pyrochlore Pt2Tl2O7; HSE06 + spin-orbit coupling; intrinsic σ/τ at 900 K: 0.00012 ×10¹⁸ per Ω m s
Bi3Mg3La (#148); r2SCAN + spin-orbit coupling (remark: The undoped crystal's own electrons and holes change the coefficient by 10 μV/K or more up to 10¹⁸ per cm³ at 600 K and up to 10¹⁹ at 900 K, and the second set's often at heavier doping and lower temperature too. Those values hang on the gap, and on giving electrons and holes the same relaxation time. r2SCAN usually makes a gap too narrow. HSE06 gives these bands a gap of 0.48 eV); intrinsic σ/τ at 300 K: 0.00015 ×10¹⁸ per Ω m s; intrinsic σ/τ at 600 K: 0.069 ×10¹⁸ per Ω m s; intrinsic σ/τ at 900 K: 0.63 ×10¹⁸ per Ω m s
AlCdAgTe3 (#8); r2SCAN + spin-orbit coupling (remark: The undoped crystal's own electrons and holes change the coefficient by 10 μV/K or more up to 10¹⁸ per cm³ at 900 K, and the second set's often at heavier doping and lower temperature too. Those values hang on the gap, and on giving electrons and holes the same relaxation time. r2SCAN usually makes a gap too narrow. HSE06 gives these bands a gap of 1.22 eV); intrinsic σ/τ at 600 K: 0.00074 ×10¹⁸ per Ω m s; intrinsic σ/τ at 900 K: 0.024 ×10¹⁸ per Ω m s
HfZr2Se6 (P-3m1); r2SCAN + spin-orbit coupling (remark: The undoped crystal's own electrons and holes change the coefficient by 10 μV/K or more up to 10¹⁸ per cm³ at 600 K and up to 10¹⁹ at 900 K, and the second set's often at heavier doping and lower temperature too. Those values hang on the gap, and on giving electrons and holes the same relaxation time. r2SCAN usually makes a gap too narrow. HSE06 gives these bands a gap of 0.82 eV); intrinsic σ/τ along the a axis at 300 K: 0.00023 ×10¹⁸ per Ω m s; intrinsic σ/τ along the a axis at 600 K: 0.092 ×10¹⁸ per Ω m s; intrinsic σ/τ along the a axis at 900 K: 0.89 ×10¹⁸ per Ω m s
CaSr8P6 (#148); r2SCAN + spin-orbit coupling (remark: The undoped crystal's own electrons and holes change the coefficient by 10 μV/K or more up to 10¹⁸ per cm³ at 900 K, and the second set's often at heavier doping and lower temperature too. Those values hang on the gap, and on giving electrons and holes the same relaxation time. r2SCAN usually makes a gap too narrow. HSE06 gives these bands a gap of 1.23 eV); intrinsic σ/τ at 600 K: 0.00072 ×10¹⁸ per Ω m s; intrinsic σ/τ at 900 K: 0.025 ×10¹⁸ per Ω m s
HfSr2S4 (#55); r2SCAN + spin-orbit coupling; intrinsic σ/τ at 900 K: 7.6e-05 ×10¹⁸ per Ω m s
β-MgAgSb (P4/nmm); r2SCAN + spin-orbit coupling (remark: The undoped crystal's own electrons and holes change the coefficient by 10 μV/K or more up to 10²¹ per cm³ at 300 K, up to 10²¹ at 600 K and up to 10²¹ at 900 K, and the second set's often at heavier doping and lower temperature too. Those values hang on the overlap, and on giving electrons and holes the same relaxation time. r2SCAN can close a real gap. HSE06 gives these bands no gap); intrinsic σ/τ along the a axis at 300 K: 91 ×10¹⁸ per Ω m s; intrinsic σ/τ along the a axis at 600 K: 93 ×10¹⁸ per Ω m s; intrinsic σ/τ along the a axis at 900 K: 96 ×10¹⁸ per Ω m s; intrinsic electrical conductivity in the c direction divided by the relaxation time at 300 K: 71 ×10¹⁸ per Ω m s; intrinsic electrical conductivity in the c direction divided by the relaxation time at 600 K: 72 ×10¹⁸ per Ω m s; intrinsic electrical conductivity in the c direction divided by the relaxation time at 900 K: 74 ×10¹⁸ per Ω m s
orthorhombic NiTiSi (#62); r2SCAN + spin-orbit coupling (remark: The undoped crystal's own electrons and holes change the coefficient by 10 μV/K or more up to 10²¹ per cm³ at 300 K, up to 10²¹ at 600 K and up to 10²¹ at 900 K, and the second set's often at heavier doping and lower temperature too. Those values, of which some even have their sign reversed, hang on the overlap, and on giving electrons and holes the same relaxation time. HSE06 gives these bands no gap); intrinsic σ/τ at 300 K: 21 ×10¹⁸ per Ω m s; intrinsic σ/τ at 600 K: 27 ×10¹⁸ per Ω m s; intrinsic σ/τ at 900 K: 34 ×10¹⁸ per Ω m s
Sn3S4 (#166); r2SCAN + spin-orbit coupling (remark: The undoped crystal's own electrons and holes change the coefficient by 10 μV/K or more up to 10²¹ per cm³ at 300 K, up to 10²¹ at 600 K and up to 10²¹ at 900 K, and the second set's often at heavier doping and lower temperature too. Those values hang on the overlap, and on giving electrons and holes the same relaxation time. r2SCAN can close a real gap. HSE06 gives these bands no gap); intrinsic σ/τ along the a axis at 300 K: 130 ×10¹⁸ per Ω m s; intrinsic σ/τ along the a axis at 600 K: 140 ×10¹⁸ per Ω m s; intrinsic σ/τ along the a axis at 900 K: 150 ×10¹⁸ per Ω m s; intrinsic electrical conductivity in the c direction divided by the relaxation time at 300 K: 46 ×10¹⁸ per Ω m s; intrinsic electrical conductivity in the c direction divided by the relaxation time at 600 K: 46 ×10¹⁸ per Ω m s; intrinsic electrical conductivity in the c direction divided by the relaxation time at 900 K: 47 ×10¹⁸ per Ω m s
BiZnInS4 (Imma); HSE06 + spin-orbit coupling; intrinsic σ/τ along the a axis at 900 K: 0.0075 ×10¹⁸ per Ω m s; undoped electrical conductivity over relaxation time along the b axis at 900 K: 0.0065 ×10¹⁸ per Ω m s; intrinsic electrical conductivity in the c direction divided by the relaxation time at 900 K: 0.0048 ×10¹⁸ per Ω m s
BiAs2S4 (P1); r2SCAN + spin-orbit coupling (remark: The undoped crystal's own electrons and holes change the coefficient by 10 μV/K or more up to 10¹⁸ per cm³ at 900 K, and the second set's often at heavier doping and lower temperature too. Those values hang on the gap, and on giving electrons and holes the same relaxation time. r2SCAN usually makes a gap too narrow. HSE06 gives these bands a gap of 1.36 eV); intrinsic σ/τ at 600 K: 0.00035 ×10¹⁸ per Ω m s; intrinsic σ/τ at 900 K: 0.015 ×10¹⁸ per Ω m s
InPt2Hf2Sb (#122); r2SCAN + spin-orbit coupling (remark: The undoped crystal's own electrons and holes change the coefficient by 10 μV/K or more up to 10¹⁸ per cm³ at 900 K, and the second set's often at heavier doping and lower temperature too. Those values hang on the gap, and on giving electrons and holes the same relaxation time. HSE06 gives these bands a gap of 1.10 eV); intrinsic σ/τ at 600 K: 0.0013 ×10¹⁸ per Ω m s; intrinsic σ/τ at 900 K: 0.044 ×10¹⁸ per Ω m s
CuYBaTe2S (#63); r2SCAN + spin-orbit coupling (remark: The undoped crystal's own electrons and holes change the coefficient by 10 μV/K or more up to 10¹⁹ per cm³ at 900 K, and the second set's often at heavier doping and lower temperature too. Those values hang on the gap, and on giving electrons and holes the same relaxation time. r2SCAN usually makes a gap too narrow. HSE06 gives these bands a gap of 1.06 eV); intrinsic σ/τ at 600 K: 0.0044 ×10¹⁸ per Ω m s; intrinsic σ/τ at 900 K: 0.076 ×10¹⁸ per Ω m s
AgCu2AsS4 (I-42m); r2SCAN + spin-orbit coupling (remark: The undoped crystal's own electrons and holes change the coefficient by 10 μV/K or more up to 10¹⁹ per cm³ at 600 K and up to 10²⁰ at 900 K, and the second set's often at heavier doping and lower temperature too. Those values hang on the gap, and on giving electrons and holes the same relaxation time. r2SCAN usually makes a gap too narrow. HSE06 gives these bands a gap of 1.21 eV); intrinsic σ/τ along the a axis at 300 K: 0.00039 ×10¹⁸ per Ω m s; intrinsic σ/τ along the a axis at 600 K: 0.075 ×10¹⁸ per Ω m s; intrinsic σ/τ along the a axis at 900 K: 0.66 ×10¹⁸ per Ω m s; intrinsic electrical conductivity in the c direction divided by the relaxation time at 300 K: 0.00058 ×10¹⁸ per Ω m s; intrinsic electrical conductivity in the c direction divided by the relaxation time at 600 K: 0.078 ×10¹⁸ per Ω m s; intrinsic electrical conductivity in the c direction divided by the relaxation time at 900 K: 0.55 ×10¹⁸ per Ω m s
Zr2CuGe4 (Cmcm); r2SCAN + spin-orbit coupling (remark: The undoped crystal's own electrons and holes change the coefficient by 10 μV/K or more up to 10²¹ per cm³ at 300 K, up to 10²¹ at 600 K and up to 10²¹ at 900 K, and the second set's often at heavier doping and lower temperature too. Those values hang on the overlap, and on giving electrons and holes the same relaxation time); intrinsic electrical conductivity in the c direction divided by the relaxation time at 300 K: 280 ×10¹⁸ per Ω m s; intrinsic electrical conductivity in the c direction divided by the relaxation time at 600 K: 280 ×10¹⁸ per Ω m s; intrinsic electrical conductivity in the c direction divided by the relaxation time at 900 K: 270 ×10¹⁸ per Ω m s
As2Te2S (P-1); r2SCAN + spin-orbit coupling (remark: The undoped crystal's own electrons and holes change the coefficient by 10 μV/K or more up to 10¹⁹ per cm³ at 600 K and up to 10²⁰ at 900 K, and the second set's often at heavier doping and lower temperature too. Those values, of which some even have their sign reversed, hang on the gap, and on giving electrons and holes the same relaxation time. r2SCAN usually makes a gap too narrow. HSE06 gives these bands a gap of 0.74 eV); σ/τ in the direction of maximum conductivity at zero doping and T = 300 K: 0.0012 ×10¹⁸ per Ω m s; σ/τ in the direction of maximum conductivity at zero doping and T = 600 K: 0.26 ×10¹⁸ per Ω m s; σ/τ in the direction of maximum conductivity at zero doping and T = 900 K: 2.1 ×10¹⁸ per Ω m s; undoped electrical conductivity normalised by relaxation time τ (second principal axis, 300 K): 0.00048 ×10¹⁸ per Ω m s; undoped electrical conductivity normalised by relaxation time τ (second principal axis, 600 K): 0.076 ×10¹⁸ per Ω m s; undoped electrical conductivity normalised by relaxation time τ (second principal axis, 900 K): 0.46 ×10¹⁸ per Ω m s